DFT results

Formula, Space group, System, Theory, Remark, Result
Sr6TeSe5, C2/m, at 600 K, r²SCAN+rVV10, -, wavenumber below which vibrational modes carry 50% of the heat current 54 cm^-1; wavenumber below which vibrational modes carry 90% of the heat current 106 cm^-1
HfPd2Si, Cmcm, -, r2SCAN, -, enthalpy of formation -0.83 eV per atom
TiAl3-type Pd3Ta, -, "(112)-oriented surface, Pd3Ta-terminated, with Pd3Ta beneath", r2SCAN, -, work function Φ 4.89 eV
C2Co3Cr6NiSi2, Ima2, (211)-oriented surface, r2SCAN, -, surface formation energy 2.76 J/m2
Pt6UY, P4/mmm, -, r2SCAN, -, theoretical E_g 0.00 eV
AcKPo2, R-3m, -, r²SCAN+rVV10, -, enthalpy of formation -1.50 eV per atom
Cs2BiOF5, I4mm, on the lattice of Cs2VOF5, r²SCAN+D3(BJ)-ATM, -, ε_s 4.9
Au3B2Ba, P6/mmm, -, PBEsol, -, frequency of the lowest Γ-point optical mode (negative values denote imaginary frequencies) 38.22 cm^-1
La4Sb3Te, I4/mmm, -, r²SCAN+rVV10, -, interband imaginary permittivity ε″ at 0.5 eV 1.9; interband imaginary permittivity ε″ at 0.75 eV 0.47; interband imaginary permittivity ε″ at 1 eV 0.31; interband imaginary permittivity ε″ at 1.25 eV 1.9; interband imaginary permittivity ε″ at 1.5 eV 5.4; interband imaginary permittivity ε″ at 2 eV 8.6
CuF2O2, C2/m, -, r²SCAN+rVV10, -, Pugh's ratio B/G 2.05; longitudinal elastic wave velocity (v_l) 3.33 km s⁻¹; transverse wave speed c_T 1.81 km s⁻¹; mean sound velocity v_m 2.02 km s⁻¹; characteristic Debye temperature Θ 255 K; κ_min 0.70 W/mK
BaCu4As3, P4/mmm, -, r2SCAN, -, total magnetic moment per atom 0.00 μ_B/atom
B4Ru4Y, I41/acd, "(110)-oriented surface, Y-terminated, with RuB beneath", r2SCAN, -, work function Φ 3.58 eV
Ba3O4Sr, Pm-3m, CB electrons, HSE06 with spin–orbit coupling, -, thermopower at 900 K for a doping level of 1e+18 cm⁻³ -658 μV/K; thermopower at 900 K for a doping level of 1e+19 cm⁻³ -460 μV/K; thermopower at 900 K for a doping level of 1e+20 cm⁻³ -265 μV/K; thermopower at 900 K for a doping level of 1e+21 cm⁻³ -99 μV/K
FeNa3Ni2O6, C2/m, -, r²SCAN+U, -, n-type DOS effective mass 3.6 mₑ; effective density of states for electrons at T = 300 K 1.7e+20 per cm³; gap to the next-higher conduction band in the same spin channel 0.45 eV; m_h* 7.7 mₑ; valence band DOS mass 10 mₑ; effective DOS N_v (T = 300 K) 8.1e+20 per cm³
Cl5Cs2FRu, I4mm, -, r²SCAN+rVV10, -, n-type DOS effective mass 24 mₑ; effective density of states for electrons at T = 300 K 2.9e+21 per cm³; gap to the next-higher conduction band in the same spin channel 0.00 eV; m_h* 3.8 mₑ; valence band DOS mass 4.5 mₑ; effective DOS N_v (T = 300 K) 2.4e+20 per cm³
GdY15O24, C2, at 300 K, r2SCAN, -, median heat-carrier MFP 130 nm; median speed of heat-carrying phonons 3.4 km s⁻¹; median τ_ph (heat carriers) 29 ps
PdS4Sb2, P21/c, -, HSE06 with spin–orbit coupling, -, undoped Seebeck coefficient along the best-conducting direction at 900 K 230 μV/K; undoped Seebeck coefficient along the second-best conducting direction at 900 K 344 μV/K; zero-doping Seebeck coefficient at 900 K in the third most conductive principal direction -371 μV/K
CoHf electrode on a-SiO2, -, -, r²SCAN with HSE06 band edges, a learned potential made the glass; doubtful, hole injection barrier 5.542 eV
M-YTaO4, C2/c, Ta on Y's site, HSE06, -, (2+/1+) CTL above the VBM 3.89 eV; (2+/1+) CTL below the CBM 1.83 eV
Ag2CdSBr2, Cmc21, -, r²SCAN+rVV10 shifted to the HSE06 gap, -, refractive index at 589 nm for light polarized along a 2.41; refractive index n_b at 589 nm 2.37; index of refraction along c at a wavelength of 589 nm 2.27
CoGaHf2, P21/m, -, r2SCAN, -, Ga quadrupolar coupling magnitude 32.9 MHz; highest pure quadrupole resonance frequency of gallium 16.7 MHz
C9H11ClN4, P-1, -, r²SCAN+rVV10, -, m_e* 9.60 mₑ
Fe2I8Rb3, P1, -, HSE06, -, theoretical minimum direct band gap 1.39 eV; theoretical SOC-corrected band gap 1.36 eV
CuReO4 (copper(I) perrhenate), Fd-3m, -, r²SCAN+U, -, cell volume per atom 13.7 Å³/atom